[HSE06 + SOC] barium aluminum phosphide (Ba3Al2P4) (space group Pnma, no. 62), electron carriers: Seebeck coefficient at 900 K (doping 1e+18 per cm³) = -724 μV/K, Seebeck coefficient at 900 K (doping 1e+19 per cm³) = -526 μV/K, Seebeck coefficient at 900 K (doping 1e+20 per cm³) = -330 μV/K, Seebeck coefficient at 900 K (doping 1e+21 per cm³) = -142 μV/K
[r2SCAN with HSE06 band edges] ZnSeO3 (space group Pnma), In on Zn's site, in the growth that favours it most (remark: further charges may be stable): formation energy with Fermi level in mid gap = 1.08 eV
[r2SCAN] SrRhPF (space group P4/nmm, no. 129): permittivity at 633 nm (ε1) = 7.9, permittivity at 633 nm (ε2) = 3.5
[r2SCAN] intermetallic LaRh3Sn2 (space group P6mm, no. 183): volume = 20 Å³/atom
[r2SCAN] intermetallic LaRhPdIn (space group P-6m2, no. 187): states at the Fermi level per eV per atom of its element (La 5d) = 0.71, states at the Fermi level per eV per atom of its element (La 4f) = 0.056, states at the Fermi level per eV per atom of its element (Rh 4d) = 0.38, states at the Fermi level per eV per atom of its element (Pd 4d) = 0.16, states at the Fermi level per eV per atom of its element (In 5s) = 0.045, states at the Fermi level per eV per atom of its element (In 5p) = 0.47
[r2SCAN + SOC] AuN2Te (space group P-1, no. 2), electron carriers (remark: The undoped crystal's own electrons and holes change the coefficient by 10 μV/K or more up to 10¹⁸ per cm³ at 600 K and up to 10¹⁹ at 900 K, and the second set's often at heavier doping and lower temperature too. Those values hang on the gap, and on giving electrons and holes the same relaxation time. r2SCAN usually makes a gap too narrow. HSE06 gives these bands a gap of 1.13 eV): Seebeck coefficient at 300 K (doping 1e+18 per cm³) = -626 μV/K, Seebeck coefficient at 300 K (doping 1e+19 per cm³) = -428 μV/K, Seebeck coefficient at 300 K (doping 1e+20 per cm³) = -234 μV/K, Seebeck coefficient at 300 K (doping 1e+21 per cm³) = -71 μV/K
[HSE06] Bi2Ge2S5 (space group P-3m1), Bi vacancy (remark: By its imaginary polar vibration the perfect crystal would distort at 0 K, and these numbers are for the undistorted form): transition level above valence band (+1/-3) = 0.11 eV, transition level below conduction band (+1/-3) = 0.87 eV
[r2SCAN] intermetallic La2Zn3In3 (space group Pmmm, no. 47): width of hyperbolic range = 0.00 eV, mean interband ε2 from 800 to 2500 nm = 54
[r2SCANh] Be7B2C3 (space group P6_3mc, no. 186): net magnetic moment = 0.0 μB/atom
[r2SCAN+U] VO2Te (space group C2/m): formation energy = -1.5 eV/atom
[r2SCAN] hafnium chromium germanide (HfCrGe) (space group P-62m, no. 189): volume = 16 Å³/atom
[r2SCAN+rVV10 and r2SCAN] Bi2TeS2 (space group R-3m): mean longitudinal polar phonon = 22 meV